Within r2SCAN, ZnRhF$_6$ [R$\bar{3}$] is found to have a vibrational free energy at 50 K of 53 meV atom⁻¹, a vibrational free energy at 100 K of 50 meV atom⁻¹, a vibrational free energy at 200 K of 38 meV atom⁻¹, a vibrational free energy at 298 K of 18 meV atom⁻¹, a vibrational free energy at 600 K of -84 meV atom⁻¹ and a vibrational free energy at 1000 K of -277 meV atom⁻¹. Sr$_3$Ga$_4$O$_9$ [P$\bar{1}$] was studied in r2SCAN, where its vibrational free energy at 50 K equals 61 meV atom⁻¹, its vibrational free energy at 100 K equals 59 meV atom⁻¹, its vibrational free energy at 200 K equals 48 meV atom⁻¹, its vibrational free energy at 298 K equals 28 meV atom⁻¹, its vibrational free energy at 600 K equals -68 meV atom⁻¹ and its vibrational free energy at 1000 K equals -251 meV atom⁻¹. BaSbAsO$_6$ [P312] was studied in r2SCAN, where its vibrational free energy at 50 K equals 72 meV atom⁻¹, its vibrational free energy at 100 K equals 70 meV atom⁻¹, its vibrational free energy at 200 K equals 61 meV atom⁻¹, its vibrational free energy at 298 K equals 44 meV atom⁻¹, its vibrational free energy at 600 K equals -40 meV atom⁻¹ and its vibrational free energy at 1000 K equals -207 meV atom⁻¹. Within r2SCAN, RuO(SO$_4$) [C2/c] is found to have a vibrational free energy at 50 K of 93 meV atom⁻¹, a vibrational free energy at 100 K of 92 meV atom⁻¹, a vibrational free energy at 200 K of 85 meV atom⁻¹, a vibrational free energy at 298 K of 72 meV atom⁻¹, a vibrational free energy at 600 K of 1 meV atom⁻¹ and a vibrational free energy at 1000 K of -145 meV atom⁻¹. Within r²SCAN+rVV10, vacancy-ordered double perovskite cesium hexachlorotechnetate is found to have a vibrational free energy at 50 K of 27 meV atom⁻¹, a vibrational free energy at 100 K of 21 meV atom⁻¹, a vibrational free energy at 200 K of -4 meV atom⁻¹, a vibrational free energy at 298 K of -39 meV atom⁻¹, a vibrational free energy at 600 K of -191 meV atom⁻¹ and a vibrational free energy at 1000 K of -452 meV atom⁻¹. ordered Cs$_{0.75}$Rb$_{0.25}$Cl [Cmmm] was studied in r²SCAN+rVV10, where its vibrational free energy at 50 K equals 14 meV atom⁻¹, its vibrational free energy at 100 K equals 4 meV atom⁻¹, its vibrational free energy at 200 K equals -31 meV atom⁻¹, its vibrational free energy at 298 K equals -78 meV atom⁻¹, its vibrational free energy at 600 K equals -265 meV atom⁻¹ and its vibrational free energy at 1000 K equals -575 meV atom⁻¹. Within r2SCAN, Ni2Si [Pnma] is found to have a vibrational free energy at 50 K of 45 meV atom⁻¹, a vibrational free energy at 100 K of 43 meV atom⁻¹, a vibrational free energy at 200 K of 31 meV atom⁻¹, a vibrational free energy at 298 K of 9 meV atom⁻¹, a vibrational free energy at 600 K of -98 meV atom⁻¹ and a vibrational free energy at 1000 K of -298 meV atom⁻¹. BaF$_3$ [Pmmn] was studied in r2SCAN, where its vibrational free energy at 50 K equals 33 meV atom⁻¹, its vibrational free energy at 100 K equals 28 meV atom⁻¹, its vibrational free energy at 200 K equals 9 meV atom⁻¹, its vibrational free energy at 298 K equals -21 meV atom⁻¹, its vibrational free energy at 600 K equals -156 meV atom⁻¹ and its vibrational free energy at 1000 K equals -394 meV atom⁻¹.